According to r2SCAN+rVV10, NaSbI4 [C2/m] has a volume per atom of 38.7 Å^3/atom. At the hybrid DFT (HSE06) level, Mo4ZnC2P [P-6m2] (on the lattice of Nb4ZnC2P) shows a calculated band gap Eg of 0.00 eV. According to hybrid DFT (HSE06), the (100) stannous metaphosphate surface [P21/c] (Sn termination above O, from the bulk band edges) has a surface ionisation energy of 7.13 eV. At the DFT (r2SCAN) level, MgAs2O6 [P-31m] (T = 600 K) shows a 50% quantile of the κL-weighted phonon frequency distribution for a 100 nm grain size of 141 cm^-1 and a 90% quantile of the κL-weighted phonon frequency distribution for a 100 nm grain size of 403 cm^-1. At the r2SCAN+rVV10 level, K4InBr4Cl [I4/m] shows a DOS-weighted average of E − E_VBM over occupied Br 4p states of -2.19 eV, a n(Cl 3p) per atom summed over filled states of 5.7 and a DOS-weighted average of E − E_VBM over occupied Cl 3p states of -2.58 eV. At the r2SCAN+rVV10 shifted to the HSE06 gap level, Ba3WP4 [Pbca] shows a static index of refraction (electronic only) of 3.02, an ε∞ of 9.13, a n(589 nm) of 3.52, a long-wavelength birefringence of 0.104, an optical birefringence at 589 nm of 0.514 and a direct absorption onset at α = 1 μm⁻¹ of 1.52 eV. According to r2SCAN+U and PBEsol+U, MnSn2SbO8 [Cmmm] has an ε∞ of 5.19, a phonon contribution to the static permittivity of 7.61, a refr. index of 2.28, a Δn of 0.144, a sub-gap reflectivity R of 0.152 and an electronic dipole polarizability of 19.2 Å³ per formula unit. At the r2SCAN+U level, GdVO3 [P-1] shows a ΘCW of -12 K. In experiments on GdVO3 (Pnma), the Curie-Weiss temperature is -5 K (Gd sublattice, fitted below the V ordering temperature). According to r2SCAN+rVV10, a self-trapped electron in GaAlTe3 [Cc] (remark: no self-trapped carrier was found) has a stabilisation energy of the self-trapped state of 0.00 eV. At the r2SCAN+rVV10 level, Tl5PaSe5 [C2/m] shows an average QTAIM atomic volume of Tl of 33.7 Å^3, an average QTAIM atomic volume of Pa of 20.7 Å^3 and an average QTAIM atomic volume of Se of 32.4 Å^3. According to r2SCAN+rVV10 with HSE06 band edges, the Si vacancy in Sr3Si2As4 [C2/c] (growth conditions most conducive to defect formation) (remark: further charges may be stable) has a midgap formation energy of 1.86 eV. At the PET-OMAD-S (machine-learned potential) level, cubic zirconium(IV) carbide (biaxially strained by -3% in the (110) plane) shows an E(ε) − E(0) of 34.10 meV atom⁻¹ and a ⟨σ∥⟩ (tension positive) of -15.20 GPa. At the r2SCAN+U+rVV10 level, CsBaCrCl6 [P312] shows a valence band effective density of states Nv at room temperature of 7.2e+20 per cm³, a separation of the two highest valence bands in the VBM spin channel of 0.00 eV and a depth of the opposite-spin valence-band top below the VBM of 0.15 eV. According to DFT (r2SCAN), TlVO2F2 [P21/m] has an E_above_hull of 19 meV atom⁻¹, a cohesive energy (E_coh) of 4.81 eV per atom, a mass per unit volume of 5.61 g/cm3 and a formation enthalpy with spin-orbit coupling of -2.416 eV per atom. According to DFT (r2SCAN), Sc2ZrCu3Al3 [Amm2] has an optical reflectivity R at 450 nm of 57 %, an optical reflectivity R at 550 nm of 54 %, an optical reflectivity R at 633 nm of 55 % and an optical reflectivity R at 650 nm of 55 %. At the r2SCAN+DMFT at 600 K with a fixed double counting level, TaCoB2 [Pnma] (double counting: fixed, bands: r2scan, kelvin: 600) shows a smaller of the magnetic-ion shares of the valence and conduction band edge states in DMFT, taken as 0 when no gap exists or a wide band sets it of 0.00 %.